formula; symmetry; method; remark; net magnetic moment [μB per atom]
Ca1 Pa1 Rb2 Te4; P2/m, monoclinic; r2SCAN+rVV10; -; 0.00
Ca1 Co1 Ni1 Sn2; I4̄m2, tetragonal; optPBE-vdW; -; 0.20
Au1 Cu1 Mn1; I4mm, tetragonal; DFT (PBEsol); -; 1.28
O9 Pt1 V3; C2/c, monoclinic; r2SCAN meta-GGA; -; 0.07
Ho6 O12 Ru1; R3̄, rhombohedral; r2SCAN meta-GGA; "4f moments left out; the magnetic order is undecided"; 0.11
Ag2OF2; C2/m; r2SCAN meta-GGA; -; 0.00
Be1 Cr2 Ni1 O5; Pbam, orthorhombic; r2SCAN meta-GGA; -; 0.11
In1 Pt6 Rh5; Cmmm, orthorhombic; r2SCAN meta-GGA; -; 0.48
Au1 Mo2 Se4; Fd3̄m, cubic; r2SCAN meta-GGA; not the ground state; 0.71
K1 Na3 Pa2 S6; C2/m, monoclinic; r2SCAN meta-GGA; -; 0.00
Cs1 F6 Pu1 Rb2; P2₁/c, monoclinic; r2SCAN+U; -; 0.50
Al1 Fe2; P3̄m1, trigonal; DFT (PBEsol); -; 1.37